{"compound": "Y3PSe2", "space_group": "P-3m1", "method": "r²SCAN", "unit cell volume (Z = 1) [Å³]": 141.5}
{"compound": "tetragonal CaFe4Ga2", "space_group": "P42/mnm", "method": "r²SCAN", "unit cell volume (Z = 2) [Å³]": 218.5, "volume per atom [Å³]": 15.61}
{"compound": "rhombohedral In4GaN2As3", "space_group": "R3m", "method": "PBEsol", "volume of the unit cell (hexagonal axes, 30 atoms) [Å³]": 654.8}
{"compound": "CoNi3", "space_group": "P-6m2", "method": "r²SCAN", "unit cell volume [Å³]": 42.31, "number of atoms in the cell": 4}
{"compound": "orthorhombic Ta2WMo2", "space_group": "Fmmm", "method": "PBEsol", "unit cell volume [Å³]": 324.2, "number of atoms in the cell": 20, "volume per atom [Å³]": 16.21}
{"compound": "orthorhombic CdAl4As4S", "space_group": "Pmn21", "method": "HSE06", "conventional cell volume (20 atoms) [Å³]": 466.6}
{"compound": "monoclinic YAlN2", "space_group": "P2/m", "method": "AM05", "unit cell volume [Å³]": 138.1, "number of formula units Z": 3}
{"compound": "BaMg2Cu2", "space_group": "I4/mmm", "method": "PBEsol", "cell volume V (Z = 2) [Å³]": 227.2}
{"compound": "tetragonal MnO", "space_group": "I-4m2", "method": "LDA", "unit cell volume [Å³]": 45.18, "number of formula units Z": 2}
{"compound": "fluorite TiO2", "space_group": "Fm-3m", "method": "PBEsol", "unit cell volume [Å³]": 109.0, "number of formula units Z": 4, "volume per atom [Å³]": 9.086}
{"compound": "tetragonal HfOS", "space_group": "P4/nmm", "method": "LDA", "cell volume V (Z = 2) [Å³]": 77.11}
{"compound": "Nb3In", "space_group": "Pm-3n", "method": "LDA", "unit cell volume [Å³]": 141.5, "number of formula units Z": 2}
{"compound": "cubic Li3Ga", "space_group": "Fm-3m", "method": "r²SCAN", "volume of the conventional unit cell [Å³]": 255.0, "number of atoms in the cell": 16}
{"compound": "orthorhombic Cs3TaO2S2", "space_group": "Imm2", "method": "PBEsol", "cell volume [Å³]": 570.7, "number of formula units Z": 2, "volume per atom [Å³]": 35.67}
{"compound": "NiSn", "space_group": "Pm-3m", "method": "SevenNet-l3i5 (machine-learned potential)", "unit cell volume [Å³]": 33.02, "number of atoms in the cell": 2}
{"compound": "tetragonal ScNi4B2", "space_group": "I41/amd", "method": "r²SCAN", "unit-cell volume [Å³]": 284.8, "number of formula units Z": 4}